compound & symmetry & case & functional & remark & result & experiment \\
\hline
ZnIr4Sc3 & R-3m & - & PET-OMat-S (machine-learned potential) & - & lowest optical phonon at the zone centre (negative if imaginary) 81.48 cm⁻¹ & - \\
Al2PtNb & P4/mmm & +1.5% uniaxial strain along [001] & PBEsol & - & lowest optical phonon at the zone centre (negative if imaginary) 86.49 cm⁻¹ & - \\
ZnZrHf & P6_3/mmc & - & PBEsol & - & lowest optical phonon at the zone centre (negative if imaginary) 55.03 cm⁻¹ & - \\
CdZn4S3Te2 & R3m & -1.5% biaxial strain in the (11-20) plane & Stillinger-Weber (force field) & - & lowest optical phonon at the zone centre (negative if imaginary) 42.85 cm⁻¹ & - \\
Al2InSb3 & Imm2 & - & r²SCAN & - & lowest optical phonon at the zone centre (negative if imaginary) 52.93 cm⁻¹; mean lattice thermal conductivity at 300 K 19.01 W/(m K); mean lattice thermal conductivity at 300 K with a single isotope of each element 19.23 W/(m K) & - \\
ordered Cd0.2Zn0.8Se0.2Te0.8 & R3m & +2.4% biaxial strain in the (10-10) plane, other dimensions held & HSE06 & - & lowest optical phonon at the zone centre (negative if imaginary) 28.89 cm⁻¹ & - \\
PbGeCl2I2 & P-1 & on the lattice of SnPbCl2I2 & r²SCAN+rVV10 & - & lowest optical phonon at the zone centre (negative if imaginary) 30.97 cm⁻¹ & - \\
tetragonal barium dioxide & - & +1.5% uniaxial strain along [001], other dimensions held & PBEsol & - & lowest optical phonon at the zone centre (negative if imaginary) 148.9 cm⁻¹; mean electronic relative permittivity 3.640; long-wavelength refractive index (mean over directions) 1.908; birefringence (extraordinary less ordinary index) 0.041 & unstrained BaO2 (I4/mmm): refractive index = 1.85 (at 589 nm, greatest principal value) \\
LiBeP & R-3m & - & PET-OMAD-S+D3(BJ) (machine-learned potential) & - & lowest optical phonon at the zone centre (negative if imaginary) 129.3 cm⁻¹; mean lattice thermal conductivity at 300 K 21.04 W/(m K); lattice thermal conductivity across the c axis at 300 K 24.99 W/(m K); lattice thermal conductivity along the c axis at 300 K 13.15 W/(m K); mean lattice thermal conductivity at 300 K with a single isotope of each element 21.35 W/(m K) & - \\
GeH3Cl (monochlorogermane) & Cmc2_1 & at 4.5 GPa & PET-OMat-S+D3(BJ) (machine-learned potential) & - & lowest optical phonon at the zone centre (negative if imaginary) 56.30 cm⁻¹ & - \\
Al3PdPt2Hf3 & P-62m & - & SevenNet-l3i5 (machine-learned potential) & - & lowest optical phonon at the zone centre (negative if imaginary) 60.95 cm⁻¹ & - \\
GaCuSr & P6_3/mmc & - & HSE06 & - & lowest optical phonon at the zone centre (negative if imaginary) 67.17 cm⁻¹ & - \\
CuCo3Ti4 & Pmmm & +4.5% shear strain between [100] and [010] & r²SCAN & doubtful & lowest optical phonon at the zone centre (negative if imaginary) 58.01 cm⁻¹ & - \\
ordered YTe0.5S0.5 & R3m & - & PBEsol & - & lowest optical phonon at the zone centre (negative if imaginary) 127.8 cm⁻¹ & - \\
bct elemental silicon & I4/mmm & at 6 GPa & r²SCAN & - & lowest optical phonon at the zone centre (negative if imaginary) 139.5 cm⁻¹ & - \\
B3PAsSb & P3m1 & -2.25% biaxial strain in the (0001) plane, other dimensions held & r²SCAN & - & lowest optical phonon at the zone centre (negative if imaginary) 107.6 cm⁻¹ & - \\
ordered Cd0.5Zn0.5Se0.25Te0.75 & P-4m2 & - & MACE-MPA-0 (machine-learned potential) & - & lowest optical phonon at the zone centre (negative if imaginary) 29.44 cm⁻¹ & - \\
Pt2Pd3Mg & P-3m1 & on the lattice of MgPd3Ag2 & PET-OMat-S (machine-learned potential) & - & lowest optical phonon at the zone centre (negative if imaginary) 60.43 cm⁻¹ & - \\
MoCl3 (molybdenum(III) chloride) & R-3c & - & HSE06 & not the ground state & lowest optical phonon at the zone centre (negative if imaginary) 106.9 cm⁻¹ & - \\
ordered Cd0.5Zn0.5Se0.875Te0.125 & Pmm2 & - & Stillinger-Weber (force field) & - & lowest optical phonon at the zone centre (negative if imaginary) 60.04 cm⁻¹ & - \\
Ni2SrSi2 & I4/mmm & -3.6% biaxial strain in the (001) plane & r²SCAN & - & lowest optical phonon at the zone centre (negative if imaginary) 150.1 cm⁻¹ & - \\
AlCuPdBa & R3m & - & HSE06 & - & lowest optical phonon at the zone centre (negative if imaginary) 42.27 cm⁻¹ & - \\
ScLaZnIn & F-43m & - & PBEsol & - & lowest optical phonon at the zone centre (negative if imaginary) 96.23 cm⁻¹; electron-phonon coupling constant λ 0.435; electrons' mean free path at 300 K 3.312 nm & - \\
HfZrTiS6 & P312 & on the lattice of HfZrTiSe6 & HSE06+D3(BJ) & - & lowest optical phonon at the zone centre (negative if imaginary) 56.90 cm⁻¹ & - \\